Ni$_2$Se$_3$Zn [P-3m1, trigonal]; DFT-HSE06; calculated band gap 0.00 eV
Ge$_2$Mg$_3$O$_8$Zn [P-3m1, trigonal], on the lattice of Mg3ZnSi2O8; DSH; calculated band gap 7.05 eV